- wurtz-stannite Ag2ZnSiS4, N atom occupying a S lattice site, site 2a at 0 0.65 0.32: HSE acceptor ionization energy (0/-) 0.59 eV, acceptor level (0/-) below Ec 1.95 eV